Computed values

The (110) surface plane of Cu₂TeCl (space group I-42d, tetragonal) was studied in r²SCAN+rVV10, where its surface energy per unit area equals 0.23 J m⁻².
In the lab, LiF (Fm-3m) shows a bulk modulus of 67 GPa (298 K). Within r2SCAN, lithium fluoride (LiF) (space group Fm-3m, cubic) is found to have a pressure derivative of the band gap of 124 meV/GPa, a calculated derivative of the band gap with respect to ln V of -9.63 eV, a calculated volume deformation potential of the minimum direct band gap of -9.63 eV and a bulk modulus B of 77.5 GPa.
Sr₂MnGaTe₅ (space group Cmc2₁, orthorhombic) (evaluated at temperature T = 300 K) was studied in r²SCAN+rVV10, where its median mean free path of heat-carrying phonons equals 6.9 nm, its median v_g of heat-carrying phonons equals 1.1 km s⁻¹ and its median lifetime of heat-carrying phonons equals 6.2 ps.
Within HSE06, InNiSb (space group F-43m, cubic) (remark: doubtful) is found to have a D(E) averaged from about 0.4 eV below to about 0.4 eV above E_F of 0.256 states/eV per atom.
In experiments on SrSnO3 (Pnma), the band gap is 4.16 eV. Within GW (G0W0@r²SCAN), strontium tin oxide (SrSnO₃) (space group Imma, orthorhombic) is found to have a calculated band gap E_g of 4.06 eV.
Interstitial La in La₂Zn₂O₅ (space group Pnma, orthorhombic) was studied in DD-RSH-CAM, where its (+2/+3) charge transition level above the VBM equals 4.14 eV and its (+2/+3) charge transition level below the CBM equals 0.58 eV.
Ag2SbOF5 (space group Imm2) was studied in r²SCAN+D3(BJ) (remark: doubtful), where its hole effective mass (harmonic mean over directions) equals 8.912 mₑ.
In experiments on SrPd2As2 (ThCr2Si2 type, collapsed tetragonal, I4/mmm), the band gap is 0 eV (a metal, no gap). Within HSE06, SrPd2As2 (space group I4/mmm) is found to have a calculated band gap E_g of 0.00 eV.
ruthenium(VIII) oxide (RuO₄) (space group C2/c, monoclinic) (under biaxial strain of +2% in the (001) plane) was studied in HSE06+D3(BJ), where its calculated band gap E_g equals 3.52 eV.
Within r2SCAN, BaB₂PbO₆ (space group R-3, rhombohedral) (under biaxial strain of +1% in the (10-10) plane) is found to have a strain energy of 1.198 meV atom⁻¹ and an average in-plane stress (σ_xx + σ_yy)/2 (tensile > 0) of 1.396 GPa.
Within r2SCAN, a Sc₅Si₃ contact on BeTe(001) is found to have an interfacial energy σ of 0.06 J m⁻².
BaMg₂Al₂N₄ (space group Cm, monoclinic) (evaluated at temperature T = 300 K) was studied in r2SCAN, where its frequency ω at which the normalized cumulative κ_L reaches 50% equals 68 cm^-1 and its frequency ω at which the normalized cumulative κ_L reaches 90% equals 330 cm^-1.
Hf₄Ru₁₂C₃ (space group P4/mmm, tetragonal) was studied in r2SCAN, where its partial DOS of Hf 5d states at E_F per eV and Hf atom equals 0.29, its partial DOS of Ru 4d states at E_F per eV and Ru atom equals 0.63 and its partial DOS of C 2p states at E_F per eV and C atom equals 0.039.
La2Mn2Si2C (space group C2/m) was studied in r2SCAN, where its magnitude of C_Q(Mn) equals 19.0 MHz, its Mn NQR frequency ν_NQR (highest line) equals 5.12 MHz, its V_zz at the Si nucleus equals 3.92 ×10²¹ V/m², its electric field gradient asymmetry η at the silicon nucleus equals 0.20, its V_zz at the C nucleus equals -2.95 ×10²¹ V/m² and its electric field gradient asymmetry η at the carbon nucleus equals 0.04.
Within r²SCAN+rVV10, K₃CuS₂ (space group R-3c, rhombohedral) (evaluated at temperature T = 300 K) is found to have a phonon thermal conductivity of 1.9 W/mK, an isotope-pure lattice thermal conductivity (LTC) of 1.9 W/mK, a lattice thermal conductivity at a crystallite size of 100 nm of 1.4 W/mK, a lattice thermal diffusivity of 1.4 mm²/s, an isochoric heat capacity Cv of 1.32 MJ/(m³ K) and a heat-capacity-weighted anharmonic phonon linewidth as a percentage of frequency of 3.1.
Within r²SCAN with spin–orbit coupling, holes in GeB4O7 (space group Pmn21) is found to have a thermopower S with 1e+18 carriers/cm³ at 300 K of 584 μV K⁻¹, a thermopower S with 1e+19 carriers/cm³ at 300 K of 387 μV K⁻¹, a thermopower S with 1e+20 carriers/cm³ at 300 K of 202 μV K⁻¹ and a thermopower S with 1e+21 carriers/cm³ at 300 K of 86 μV K⁻¹.
La₃InB (space group Pm-3m, cubic) was studied in r2SCAN, where its optical dielectric constant (real part, 633 nm) equals -1.5 and its dielectric loss factor ε″ at 633 nm wavelength equals 20.
SrTiNiAs2 (space group C2) was studied in MACE-MPA-0 (machine-learned potential), where its transverse elastic wave velocity in the polycrystal equals 1.849 km s⁻¹ and its Debye temperature derived from elastic moduli equals 225.9 K.
An O–C defect pair (Oᵢ–C_Si) in β-trisilicon tetranitride (space group P6₃/m, hexagonal) was studied in HSE06 (remark: C_Si–O_i(-4) can rearrange into a lower defect; some electrons of C_Si–O_i(-4) may be the host's own; C_Si–O_i(-4) may not be converged; some electrons of C_Si–O_i(-6) may be the host's own; C_Si–O_i(-6) may not be converged; C_Si–O_i can rearrange into a lower defect), where its (-6/-4) charge transition level above the VBM equals 5.76 eV and its (-6/-4) charge transition level below the CBM equals 0.01 eV.
Within HSE06, KAc₂AlO₅ (space group I4/mcm, tetragonal) is found to have a calculated lowest direct bandgap of 5.40 eV, a calculated energy gap including spin-orbit interaction of 5.26 eV and a calculated E_g^dir (with SOC) of 5.26 eV.
amorphous Si63Al27B10 oxide was studied in r²SCAN+rVV10 (remark: a learned potential made the glass; this method failed its lab check; its conductivities tend to be low), where its Allen-Feldman thermal conductivity at 100 K equals 0.434 W/mK, its Allen-Feldman thermal conductivity at 150 K equals 0.613 W/mK, its Allen-Feldman thermal conductivity at 200 K equals 0.740 W/mK, its Allen-Feldman thermal conductivity at 250 K equals 0.832 W/mK, its Allen-Feldman thermal conductivity at 400 K equals 0.994 W/mK and its Allen-Feldman thermal conductivity at 500 K equals 1.05 W/mK.
AgGaGeSe₄ (space group I-4, tetragonal) was studied in r²SCAN+rVV10 shifted to the HSE06 gap, where its static index of refraction (electronic only) equals 2.74, its ε_∞ equals 7.53, its n at 589 nm equals 3.10, its static electronic birefringence equals 0.024, its birefringence at 589 nm equals 0.049 and its photon energy hν at the 1 per micron onset of direct absorption equals 2.25 eV.
scheelite-type lead(II) tungstate was studied in LDA, where its single-crystal elastic constant C33 equals 104 GPa, its single-crystal elastic constant C44 equals 24.1 GPa and its single-crystal elastic constant C66 equals 45.8 GPa.
Within r²SCAN+rVV10 with HSE06 band edges, the NaScO₂(0001)/hexagonal MoTe₂(0001) interface is found to have a valence band offset ΔE_v (positive if lower in MoTe₂) of 0.258 eV and a conduction band offset ΔE_c (positive if lower in MoTe₂) of 4.84 eV.